Simulation summary

compound	symmetry	theory	mean free path of electrons at 300 K in r2SCAN [nm]
CoNi3Be4	Im-3m	phonons alone in r²SCAN, at 300 K	43.8